Calculated properties

Formula & Symmetry & Functional & Mean lattice thermal conductivity with one isotope of each element at 300 K by the Boltzmann equation in r2SCAN [W/(m K)] & Share of the heat-carrying phonons' scattering that is by four-phonon collisions at 300 K by the Boltzmann equation in r2SCAN [%] \\
\hline
Na2Ge3P3 & No. 12 & r2SCAN & 1.64 & 20 \\